Simulation summary

r²SCAN run on Pt2PdSi (I4/mcm) finished: magnetic moment = 0.00 μB/formula unit
r²SCAN+rVV10 run on Tl4GeTe3 (I4/mcm) finished: total magnetic moment = 0.00 μB per formula unit